First-principles data

DFT (r2SCAN) predicts that a (111)-oriented surface of Ti4Mn2InSn in P-4m2, No. 115 has a work function of 3.7 eV.
DFT (r2SCAN) predicts that Nb2RuCo3 in R-3m (+3% biaxial strain in the (0001) plane, other dimensions held) (remark: doubtful) has an energy relative to the unstrained structure of 39.15 meV/atom.
DFT (r2SCAN) gives ordered ZnSn0.5Ge0.5N2 in I-4, No. 82 an average Bader charge of Zn of 1.11 e, an average Bader charge of Sn of 2.02 e, an average Bader charge of Ge of 2.05 e and an average Bader charge of N of -1.57 e.
DFT (r2SCAN) gives TbPdGe in Imm2, No. 44 a mean Tb Bader volume of 16.7 Å3, a mean Pd Bader volume of 21.6 Å3 and a mean Ge Bader volume of 20.2 Å3.
PET-OMat-S (machine-learned potential) gives Zn2Ga2Sn2Bi5Sb in C2, No. 5 a Hill-averaged shear modulus GH of 16.11 GPa, an aggregate Young's modulus Y (VRH) of 41.78 GPa, a maximum zone-centre vibrational frequency of the computational cell of 178.1 1/cm, an E_mix (ref. ZnGaSnSb3 and ZnGaSnBi3, both Imm2) of -2.580 meV/atom, a VRH Poisson's ratio of 0.296 and a polycrystalline longitudinal sound velocity of 2.896 km/s.
r²SCAN shifted to the HSE06 gap predicts that TlSbO4 in Cmmm, No. 65 has a real part of the refractive index for E ∥ a at 589 nm of 2.32, a refractive index n along [010] at λ = 589 nm of 2.44 and a refractive index nc at 589 nm of 2.35.
r²SCAN+U and HSE06 gives LiCeP4O12 (lithium cerium tetraphosphate) in C2/c, No. 15 an εs of 6.
DFT (r2SCAN) gives AlB2-type yttrium disilicide a theoretical band gap of 0.0 eV. As measured, YSi2 (phase not stated) has a band gap of 0 eV (metallic, no gap).
DFT (r2SCAN) gives RhPt8Pd2 in C2/m, No. 12 a minimum distance between any two atoms of 2.731 Å.
r²SCAN with HSE06 band edges gives a missing O atom in Ba2Mg(BO3)2 in R-3m, No. 166 an ε(2+/1+) − Ev of 2.59 eV, an Ec − ε(2+/1+) of 4.02 eV, an ε(1+/0) − Ev of 3.29 eV, an Ec − ε(1+/0) of 3.32 eV, an ε(0/1-) − Ev of 5.18 eV and an Ec − ε(0/1-) of 1.42 eV.
DFT (r2SCAN) gives rhombohedral potassium niobate in R3m, No. 160 (under uniaxial strain of +4.5% in the [11-20] direction) a lowest zone-center optical phonon frequency (negative if imaginary) of 157.3 1/cm, a mean κ_lat (T = 300 K) of 8.489 W/mK, a phonon thermal conductivity perpendicular to the c-axis at 300 K of 8.402 W/mK, a c-axis lattice thermal conductivity at 300 K of 8.663 W/mK and an average lattice thermal conductivity of the isotopically pure crystal at 300 K of 8.533 W/mK. Experiment gives unstrained KNbO3 (orthorhombic, Amm2) a thermal conductivity of 4 W/(m K).
DFT (r2SCAN) gives Ca3AgIn in Cmcm a rigidity modulus of 17.4 GPa, an E of 43.8 GPa, a ν of 0.26, a calculated density of 3.79 g/cc, a bulk modulus of elasticity of 30.1 GPa and a universal anisotropy index A^U of 0.92.